Calculated properties

| Formula | Space group | Functional | Result |
|---|---|---|---|
| Sn2CdZnO4 | P4/mmm | SevenNet-0 (machine-learned potential) | unit cell volume 114.7 Å³; number of formula units Z 1; volume per atom 14.34 Å³ |
| Li2BaAg2S3 | P-4m2, tetragonal | HSE06 | unit cell volume (8 atoms) 162.2 Å³ |
| SrInAs | P-6m2, hexagonal | revTPSS | unit cell volume 84.80 Å³; number of atoms in the cell 3; volume per atom 28.27 Å³ |
| NiCuZn5 | P4/mmm, tetragonal | r²SCAN | unit cell volume 96.46 Å³; number of formula units Z 1 |
| CdSnSb2 | I-42d, tetragonal | PBEsol | unit cell volume 547.8 Å³; number of atoms in the cell 16 |
| Co3Se2 | Cmcm, orthorhombic | PET-OMat-S (machine-learned potential) | unit cell volume 265.1 Å³; number of formula units Z 4 |
| Zn2STe | R3m | LDA | unit cell volume (hexagonal axes, 12 atoms) 269.6 Å³ |
| Pt2Al3 | P-3m1, trigonal | r²SCANh | unit cell volume 79.20 Å³; number of atoms in the cell 5; volume per atom 15.84 Å³ |
| Ta3V2N5 | Amm2 | PBEsol | unit cell volume (Z = 2) 196.3 Å³ |
| La10Co2InSn | I4/mmm, tetragonal | SevenNet-l3i5 (machine-learned potential) | unit cell volume 845.5 Å³; number of formula units Z 2 |
| CsCl-type CsH | Pm-3m | PBEsol | unit cell volume 51.41 Å³; number of formula units Z 1 |
| Ti3VN2 | Imma, orthorhombic | PBEsol | unit cell volume 278.0 Å³; number of atoms in the cell 24 |
| N-niobium pentoxide | C2/m, monoclinic | CHGNet 0.3.0 (machine-learned potential) | unit cell volume 1660 Å³; number of atoms in the cell 112 |
| IGZO | R3m, rhombohedral | r²SCAN | unit cell volume (hexagonal axes, Z = 3) 244.5 Å³ |
| PtCd15 | P-6m2, hexagonal | r²SCAN+SOC | unit cell volume 326.8 Å³; number of atoms in the cell 16 |
| Zr2Re2STe7 | P3m1, trigonal | rVV10 | unit cell volume (12 atoms) 337.4 Å³ |
| Ti3CuGa3 | C2/m, monoclinic | r²SCAN | unit cell volume 430.1 Å³; number of atoms in the cell 28 |
| Al3NO3 | R-3m, rhombohedral | MACE-MPA-0 (machine-learned potential) | unit cell volume (hexagonal axes, Z = 6) 392.2 Å³; volume per atom 9.339 Å³ |
| NbMoN2 | P-3m1, trigonal | MACE-MPA-0 (machine-learned potential) | unit cell volume 41.83 Å³; number of formula units Z 1 |
| CeNF | P4/nmm | r²SCAN | unit cell volume 87.78 Å³; number of atoms in the cell 6; volume per atom 14.63 Å³ |
| iron vanadate | Imma, orthorhombic | r²SCAN+U | unit cell volume (Z = 4) 251.3 Å³ |
| Ge3C | P-4m2, tetragonal | r²SCAN | unit cell volume (4 atoms) 67.70 Å³; volume per atom 16.92 Å³ |
| diopside (calcium magnesium metasilicate) | C2/c, monoclinic | AM05 | unit cell volume 445.6 Å³; number of formula units Z 4 |
| V4Nb | R-3m | MACE-MPA-0 (machine-learned potential) | unit cell volume (hexagonal axes, Z = 3) 215.8 Å³ |